Calculated properties

* calcite-type GaBO3 (space group R-3c): r2SCAN, harmonic highest phonon frequency calculated with r2SCAN 1422 1/cm, lowest wavenumber of the cell-doubling phonons calculated with r2SCAN (negative if imaginary) 145 1/cm, upper-to-lower edge frequency ratio of the lowest phonon band gap (r2SCAN, 1 if no gap) 1.21, volumetric lattice heat capacity C_V/V at 298 K from r2SCAN harmonic phonons 2.912 MJ/(m³·K)
* Tl3MnPu2Te6 (space group C2/m): r2SCAN+rVV10 V/N 33.2 Å³/atom
* PbFe2(P2O7)2 (space group P-1): r2SCAN+U calculated bandgap 2.74 eV
* Na3HgF6 (space group R3), P = 12 GPa: r²SCAN V/N 11.7 Å³/atom
* LiCrV(PO4)2F2 (space group P1): r2SCAN+U 2p orbital population per O atom (occupied states) 5.0, VBM-referenced center of mass of the occupied O 2p partial DOS -3.74 eV, 2p orbital population per F atom (occupied states) 5.6, VBM-referenced center of mass of the occupied F 2p partial DOS -5.13 eV
* Hf2Zr2CN (space group Cmmm): HSE calculated bandgap 0.00 eV
* Ge4As2Te7(0001) slab (space group R-3m): r2SCAN+rVV10 surface formation energy 0.17 J/m2
* CaS2 (space group Cmcm): GGA-PBEsol lowest ω_opt(Γ) (< 0 if imaginary) -68.83 1/cm
* K2MnCr2Te6 (space group C2/m): r2SCAN+rVV10 density of states at the Fermi level 0.21 per eV per atom
* Er2WO6 (space group P2/c): HSE (remark: 4f levels left out) calculated bandgap 4.84 eV
* Sc5Ru4Rh (space group P4/mmm): r²SCAN zz component of the Rh electric-field-gradient tensor in its principal axis system -1.68 ×10²¹ V/m², asymmetry parameter of the electric field gradient at Rh 0.00
* Pt(110)/α-In2Se3 monolayer (tetrahedral In down) junction: r2SCAN+rVV10 (remark: the sheet didn't stay whole) unrelaxed work of separation W_sep 1.90 J/m2, interfacial spacing 2.12 Å, contact work function 5.31 eV
* AgMgInF6 (space group P42nm): r²SCAN pressure derivative of the band gap -19.7 meV/GPa, calculated dE_g/d ln V 1.67 eV, calculated volume deformation potential of the minimum direct band gap 1.39 eV, B 84.6 GPa
* LaY2Al (space group Immm): r²SCAN hyperbolic bandwidth 0.00 eV, average interband contribution to Im(ε) in the 800–2500 nm range 32
* I4/mmm Y2BiO2(101) on C2/c Ta2O5(100): r2SCAN+rVV10 (remark: this method failed a lab check: work of separation) W_sep 1.66 J/m2
* CuAu-ordered Ga2SbAs (space group P-4m2), (210) surface: r2SCAN+rVV10 surface formation energy 0.82 J/m2
* NbAu2 on GaAs(001): r2SCAN with HSE06 band edges (remark: this method failed its lab check) barrier height Φ_Bn 0.71 eV, barrier height Φ_Bp 0.52 eV
* Sn2P2S6 (space group R-3): r2SCAN + spin-orbit coupling S (undoped, τ ∝ 1/DOS, 900 K) -181 uV/K
* orthorhombic SrSnO3 (space group Pnma), vacancy on the oxygen sublattice, direct coordinates 0.49 0.25 0.57, Wyckoff symbol 4c: HSE (remark: further charges may be stable) (+2/+1) thermodynamic transition level above the valence band edge 2.60 eV, (+2/+1) thermodynamic transition level below the conduction band edge 0.93 eV, (+1/0) thermodynamic transition level above the valence band edge 2.71 eV, (+1/0) thermodynamic transition level below the conduction band edge 0.82 eV
* Mg6Se5S (space group P-62m): GGA-PBEsol formation energy per atom -1.28 eV per atom
* LaBiAl2O6 (space group Imm2), titanium replacing bismuth, 1 of 4 replaced: r2SCAN+D3(BJ)-ATM calculated energy gap between occupied and unoccupied states 1.089 eV
* CaPtCN (space group P4/nmm), in the unit cell of CaNiCN: LDA calculated bandgap 0.00 eV
* Mg2Pd2In (space group Fdd2): r²SCAN zz component of the Mg electric-field-gradient tensor in its principal axis system 0.83 ×10²¹ V/m², asymmetry parameter of the electric field gradient at Mg 0.36, absolute value of the nuclear quadrupole coupling constant of magnesium 3.99 MHz, highest NQR transition frequency for Mg 1.17 MHz, zz component of the Pd electric-field-gradient tensor in its principal axis system -9.65 ×10²¹ V/m², asymmetry parameter of the electric field gradient at Pd 0.24
* Be2PAt (space group I-42d): N12-SX calculated bandgap 2.17 eV